Simulation summary

## tetragonal YMg₃Pd₁₂ (No. 123)
DFT-r2SCAN results
4d orbital population per Y atom (occupied states): 2.0
Y 4d-band center vs. EF (occupied states): -2.83 eV
4d orbital population per Pd atom (occupied states): 9.4
Pd 4d-band center vs. EF (occupied states): -2.55 eV

## hexagonal LaRh₆Sb₄ (No. 187)
DFT-r2SCAN results
5d orbital population per La atom (occupied states): 2.2
La 5d-band center vs. EF (occupied states): -3.05 eV
4f orbital population per La atom (occupied states): 0.2
La 4f-band center vs. EF (occupied states): -2.10 eV
4d orbital population per Rh atom (occupied states): 8.5
Rh 4d-band center vs. EF (occupied states): -2.65 eV

## tetragonal Sr₃CaMn₂FeO₁₀ (No. 107)
r²SCAN+U results
3d orbital population per Mn atom (occupied states): 4.8
Mn 3d-band center vs. EF (occupied states): -4.46 eV
3d orbital population per Fe atom (occupied states): 5.6
Fe 3d-band center vs. EF (occupied states): -6.06 eV
2p orbital population per O atom (occupied states): 5.1
O 2p-band center vs. EF (occupied states): -2.71 eV

## orthorhombic NH₃SO₃ (No. 61)
r²SCAN+rVV10 results
2p orbital population per N atom (occupied states): 4.2
occupied N 2p band centre relative to the VBM: -6.41 eV
1s orbital population per H atom (occupied states): 0.4
occupied H 1s band centre relative to the VBM: -7.04 eV
3p orbital population per S atom (occupied states): 1.4
occupied S 3p band centre relative to the VBM: -6.21 eV

## orthorhombic Zr₆Rh₅Cu (No. 71)
DFT-r2SCAN results
4d orbital population per Zr atom (occupied states): 2.9
Zr 4d-band center vs. EF (occupied states): -2.85 eV
4d orbital population per Rh atom (occupied states): 8.3
Rh 4d-band center vs. EF (occupied states): -3.26 eV
3d orbital population per Cu atom (occupied states): 9.7
Cu 3d-band center vs. EF (occupied states): -3.47 eV

## orthorhombic Ca₂LaFe₃O₈ (No. 26)
r²SCAN+U results
5d orbital population per La atom (occupied states): 1.2
occupied La 5d band centre relative to the VBM: -3.04 eV
4f orbital population per La atom (occupied states): 0.2
occupied La 4f band centre relative to the VBM: -2.18 eV
3d orbital population per Fe atom (occupied states): 5.7
occupied Fe 3d band centre relative to the VBM: -5.60 eV

## orthorhombic La₃Ir₂Pt₂Ge₄ (No. 71)
DFT-r2SCAN results
5d orbital population per Pt atom (occupied states): 9.0
Pt 5d-band center vs. EF (occupied states): -3.59 eV
4s orbital population per Ge atom (occupied states): 1.3
Ge 4s-band center vs. EF (occupied states): -9.22 eV
4p orbital population per Ge atom (occupied states): 2.9
Ge 4p-band center vs. EF (occupied states): -3.42 eV

## FeRuRh4 (Pmmm)
DFT-r2SCAN results
3d orbital population per Fe atom (occupied states): 6.5
Fe 3d-band center vs. EF (occupied states): -3.56 eV
4d orbital population per Ru atom (occupied states): 7.1
Ru 4d-band center vs. EF (occupied states): -3.08 eV
4d orbital population per Rh atom (occupied states): 8.2
Rh 4d-band center vs. EF (occupied states): -3.08 eV

## monoclinic SmSbO₄ (No. 14)
DFT-r2SCAN results
5d orbital population per Sm atom (occupied states): 1.1
occupied Sm 5d band centre relative to the VBM: -2.21 eV
5s orbital population per Sb atom (occupied states): 0.7
occupied Sb 5s band centre relative to the VBM: -7.75 eV
5p orbital population per Sb atom (occupied states): 1.1
occupied Sb 5p band centre relative to the VBM: -4.29 eV

## tetragonal CrIrO₄ (No. 109)
r²SCAN+U results
3d orbital population per Cr atom (occupied states): 4.0
Cr 3d-band center vs. EF (occupied states): -3.18 eV
5d orbital population per Ir atom (occupied states): 6.5
Ir 5d-band center vs. EF (occupied states): -4.07 eV
2p orbital population per O atom (occupied states): 4.9
O 2p-band center vs. EF (occupied states): -4.67 eV

## ZrTiIr (Pnma)
DFT-r2SCAN results
4d orbital population per Zr atom (occupied states): 3.0
Zr 4d-band center vs. EF (occupied states): -2.32 eV
3d orbital population per Ti atom (occupied states): 2.8
Ti 3d-band center vs. EF (occupied states): -2.08 eV
5d orbital population per Ir atom (occupied states): 7.9
Ir 5d-band center vs. EF (occupied states): -3.45 eV

## Ba5Cd2Sb5F (Cmcm)
r²SCAN+rVV10 results
5p orbital population per Ba atom (occupied states): 6.0
Ba 5p-band center vs. EF (occupied states): -13.66 eV
4d orbital population per Cd atom (occupied states): 10
Cd 4d-band center vs. EF (occupied states): -8.98 eV
5s orbital population per Sb atom (occupied states): 1.8
Sb 5s-band center vs. EF (occupied states): -8.69 eV

## orthorhombic Sc₅CAs₂ (No. 55)
DFT-r2SCAN results
4p orbital population per As atom (occupied states): 4.1
As 4p-band center vs. EF (occupied states): -3.70 eV

## tetragonal La₂Pd₄Al₃Ge (No. 115)
DFT-r2SCAN results
3p orbital population per Al atom (occupied states): 2.0
Al 3p-band center vs. EF (occupied states): -2.65 eV
4s orbital population per Ge atom (occupied states): 1.4
Ge 4s-band center vs. EF (occupied states): -8.80 eV
4p orbital population per Ge atom (occupied states): 2.8
Ge 4p-band center vs. EF (occupied states): -3.06 eV

## tetragonal Cu₉Al₂Ge (No. 123)
DFT-r2SCAN results
4p orbital population per Ge atom (occupied states): 3.4
Ge 4p-band center vs. EF (occupied states): -4.28 eV

## monoclinic TiSnF₆ (No. 13)
r²SCAN+rVV10 results
3d orbital population per Ti atom (occupied states): 1.7
occupied Ti 3d band centre relative to the VBM: -4.43 eV
5s orbital population per Sn atom (occupied states): 1.8
occupied Sn 5s band centre relative to the VBM: -2.30 eV
5p orbital population per Sn atom (occupied states): 0.7
occupied Sn 5p band centre relative to the VBM: -3.28 eV

## orthorhombic Ce₃RhPt₂InPb₂ (No. 38)
DFT-r2SCAN results
5d orbital population per Pt atom (occupied states): 8.9
Pt 5d-band center vs. EF (occupied states): -3.40 eV
5s orbital population per In atom (occupied states): 1.1
In 5s-band center vs. EF (occupied states): -5.73 eV
5p orbital population per In atom (occupied states): 2.0
In 5p-band center vs. EF (occupied states): -2.31 eV

## ZnInSbF6 (P3)
r²SCAN+rVV10 results
3d orbital population per Zn atom (occupied states): 10
occupied Zn 3d band centre relative to the VBM: -5.46 eV
5s orbital population per In atom (occupied states): 1.8
occupied In 5s band centre relative to the VBM: -1.00 eV
5p orbital population per In atom (occupied states): 0.5
occupied In 5p band centre relative to the VBM: -4.31 eV

## hexagonal LaPd₃Bi₃ (No. 176)
r²SCAN+rVV10 results
6s orbital population per Bi atom (occupied states): 1.8
Bi 6s-band center vs. EF (occupied states): -10.79 eV
6p orbital population per Bi atom (occupied states): 3.2
Bi 6p-band center vs. EF (occupied states): -2.93 eV

## orthorhombic AgInGa (No. 47)
DFT-r2SCAN results
4d orbital population per Ag atom (occupied states): 9.7
Ag 4d-band center vs. EF (occupied states): -5.49 eV
5s orbital population per In atom (occupied states): 1.2
In 5s-band center vs. EF (occupied states): -5.65 eV
5p orbital population per In atom (occupied states): 2.1
In 5p-band center vs. EF (occupied states): -3.42 eV

## monoclinic HfMnAu₆ (No. 12)
DFT-r2SCAN results
5d orbital population per Hf atom (occupied states): 3.1
Hf 5d-band center vs. EF (occupied states): -3.41 eV
3d orbital population per Mn atom (occupied states): 5.4
Mn 3d-band center vs. EF (occupied states): -3.65 eV
5d orbital population per Au atom (occupied states): 9.7
Au 5d-band center vs. EF (occupied states): -4.97 eV

## orthorhombic Nb₆PdSn (No. 65)
DFT-r2SCAN results
4d orbital population per Nb atom (occupied states): 4.3
Nb 4d-band center vs. EF (occupied states): -1.98 eV
4d orbital population per Pd atom (occupied states): 9.1
Pd 4d-band center vs. EF (occupied states): -3.76 eV
5s orbital population per Sn atom (occupied states): 1.2
Sn 5s-band center vs. EF (occupied states): -8.56 eV

## monoclinic K₂CeMgSe₄ (No. 10)
r²SCAN+rVV10 results
3p orbital population per K atom (occupied states): 6.0
occupied K 3p band centre relative to the VBM: -13.01 eV
5d orbital population per Ce atom (occupied states): 2.1
4f orbital population per Ce atom (occupied states): 1.0
occupied Ce 4f band centre relative to the VBM: -0.58 eV
4p orbital population per Se atom (occupied states): 4.9

## orthorhombic YPdIn₄ (No. 63)
DFT-r2SCAN results
4d orbital population per Y atom (occupied states): 2.0
Y 4d-band center vs. EF (occupied states): -2.29 eV
4d orbital population per Pd atom (occupied states): 9.3
Pd 4d-band center vs. EF (occupied states): -3.70 eV
5s orbital population per In atom (occupied states): 1.1
In 5s-band center vs. EF (occupied states): -5.90 eV

## AgMn3I8 (C2/m)
r²SCAN+U+rVV10 results
4d orbital population per Ag atom (occupied states): 9.8
Ag 4d-band center vs. EF (occupied states): -3.54 eV
3d orbital population per Mn atom (occupied states): 5.2
Mn 3d-band center vs. EF (occupied states): -4.05 eV
5p orbital population per I atom (occupied states): 5.5
I 5p-band center vs. EF (occupied states): -2.15 eV

## Ba4SrHf5O15 (R-3m)
DFT-r2SCAN results
5p orbital population per Ba atom (occupied states): 5.9
occupied Ba 5p band centre relative to the VBM: -10.56 eV
5d orbital population per Hf atom (occupied states): 1.8
occupied Hf 5d band centre relative to the VBM: -2.79 eV
2p orbital population per O atom (occupied states): 5.1
occupied O 2p band centre relative to the VBM: -1.75 eV

## monoclinic Ba₅LaTe₆ (No. 12)
r²SCAN+rVV10 results
5p orbital population per Ba atom (occupied states): 6.0
Ba 5p-band center vs. EF (occupied states): -14.64 eV
5d orbital population per La atom (occupied states): 2.0
4f orbital population per La atom (occupied states): 0.2
La 4f-band center vs. EF (occupied states): -2.85 eV
5s orbital population per Te atom (occupied states): 1.8

## monoclinic Sn₃TeSeS (No. 11)
r²SCAN+rVV10 results
5s orbital population per Sn atom (occupied states): 1.8
occupied Sn 5s band centre relative to the VBM: -6.10 eV
5p orbital population per Sn atom (occupied states): 1.9
5s orbital population per Te atom (occupied states): 1.8
occupied Te 5s band centre relative to the VBM: -11.03 eV
5p orbital population per Te atom (occupied states): 4.4

## tetragonal VPt₆Ga (No. 123)
DFT-r2SCAN results
3d orbital population per V atom (occupied states): 3.7
V 3d-band center vs. EF (occupied states): -2.44 eV
5d orbital population per Pt atom (occupied states): 8.9
Pt 5d-band center vs. EF (occupied states): -3.74 eV
4s orbital population per Ga atom (occupied states): 1.3
Ga 4s-band center vs. EF (occupied states): -7.09 eV

## CoRhAl2 (P4/mmm)
DFT-r2SCAN results
3d orbital population per Co atom (occupied states): 8.1
Co 3d-band center vs. EF (occupied states): -1.94 eV
4d orbital population per Rh atom (occupied states): 8.5
Rh 4d-band center vs. EF (occupied states): -3.32 eV
3p orbital population per Al atom (occupied states): 2.2
Al 3p-band center vs. EF (occupied states): -4.44 eV

## GdScO3 (Pnma)
DFT-r2SCAN results
2p orbital population per O atom (occupied states): 4.9
occupied O 2p band centre relative to the VBM: -1.62 eV

## triclinic C₁₂H₆F₄ (No. 2)
r²SCAN+rVV10 results
2p orbital population per C atom (occupied states): 2.6
occupied C 2p band centre relative to the VBM: -4.94 eV
1s orbital population per H atom (occupied states): 0.6
occupied H 1s band centre relative to the VBM: -5.07 eV
2p orbital population per F atom (occupied states): 5.2
occupied F 2p band centre relative to the VBM: -6.42 eV